Simulation summary

Rh₂SrSiAs in I4mm
functional: DFT-r2SCAN
interband ε2 (0.5 eV): 40
interband ε2 (0.75 eV): 27
interband ε2 (1 eV): 22
interband ε2 (1.25 eV): 16
interband ε2 (1.5 eV): 15
interband ε2 (2 eV): 16

Al₄GaAu₂La in P4/nmm
functional: DFT-r2SCAN
interband ε2 (3 eV): 19
interband ε2 (5 eV): 7.8

GaRuMg in Pmmm
functional: DFT-r2SCAN
interband ε2 (0.5 eV): 25
interband ε2 (0.75 eV): 22
interband ε2 (1 eV): 16
interband ε2 (1.25 eV): 10
interband ε2 (1.5 eV): 13
interband ε2 (2 eV): 8.4

NiVTi₂ in P4/mmm
functional: DFT-r2SCAN
interband ε2 (3 eV): 21
interband ε2 (5 eV): 8.9

Ir₂Nd in Fd3̄m
functional: DFT-r2SCAN
interband ε2 (0.5 eV): 87
interband ε2 (0.75 eV): 76
interband ε2 (1 eV): 61
interband ε2 (1.25 eV): 58
interband ε2 (1.5 eV): 49
interband ε2 (2 eV): 34

Y₃La₅P₈ in R3̄m
functional: r²SCAN+rVV10
interband ε2 (3 eV): 8.5
interband ε2 (5 eV): 8.7

Y₄N₃S in R3̄m
functional: DFT-r2SCAN
interband ε2 (0.5 eV): 18
interband ε2 (0.75 eV): 24
interband ε2 (1 eV): 7.7
interband ε2 (1.25 eV): 4.0
interband ε2 (1.5 eV): 1.8
interband ε2 (2 eV): 0.22

Pd₃TiSc₂ in Cmmm
functional: DFT-r2SCAN
interband ε2 (0.5 eV): 45
interband ε2 (0.75 eV): 28
interband ε2 (1 eV): 28
interband ε2 (1.25 eV): 28
interband ε2 (1.5 eV): 17
interband ε2 (2 eV): 8.2